Computed values

| crystal | method | logarithmic mean energy of the phonons that couple with 0.1 holes per atom in r2SCAN [meV] |
|---|---|---|
| chalcopyrite silver gallium sulfide | DFT-r2SCAN | 11.8 |